Simulation summary

| Compound | Space group | Functional | Conventional cell volume (80 atoms) [Å³] |
|---|---|---|---|
| AlBeF₇Mg | Cmce, orthorhombic | HSE06 | 908.0 |